Fe3NbTi2 in P4/mmm was studied in DFT-r2SCAN, where its calculated band gap E_g equals 0.00 eV.
Within DFT-HSE06, O8RbSe2Y in P-3 is found to have a calculated band gap E_g of 6.21 eV.
Al4CrFe5 in P4/mmm was studied in DFT-r2SCAN, where its calculated band gap E_g equals 0.00 eV.
ordered Cs0.5Rb1.5KAs in P3m1 (uniaxially strained by +2% along [0001], zero transverse strain) was studied in DFT-r2SCAN, where its calculated band gap E_g equals 0.29 eV.
Within DFT-HSE06, trirubidium hydrogen diselenate in C2/m is found to have a calculated band gap E_g of 5.95 eV.
Within DFT-r2SCAN, P5Sc4V in Immm is found to have a calculated band gap E_g of 0.00 eV.
Within OFR2, MgS3Se3Zn5 in P3m1 (-1.2% biaxial strain parallel to (0001)) is found to have a calculated band gap E_g of 1.86 eV.
Within DFT-HSE06, In8SbAs7 in F-43m (remark: without spin-orbit coupling) is found to have a calculated band gap E_g of 0.15 eV.
AgKTe in P63/mmc was studied in r2SCAN+rVV10, where its calculated band gap E_g equals 0.97 eV.
Within DFT-HSE06, C4HfMo2Si in P3m1 is found to have a calculated band gap E_g of 0.00 eV.
SrCu in R-3m (-2% uniaxial strain along [0001]) was studied in PBEsol+D3(BJ), where its calculated band gap E_g equals 0.00 eV.
Within DFT-HSE06, BrOPa in C2/m is found to have a calculated band gap E_g of 1.06 eV.